First-principles data

At the r²SCAN level, HfPdAl [Pnma] shows an E_above_hull of 50 meV/atom, a cohesive energy Ec of 5.40 eV atom⁻¹, an electronic density of states at the Fermi level N(EF) of 0.56 per eV per atom, a γ_band of 3.99 mJ/(mol K²), a mass density of 9.96 g/cm3 and a formation energy with SOC of -0.720 eV atom⁻¹.